First-principles data

## Y$_2$GeS (space group R$\bar{3}$m)
LDA results
volume of the conventional unit cell (hexagonal axes): 261.0 Å³
number of atoms in the cell: 12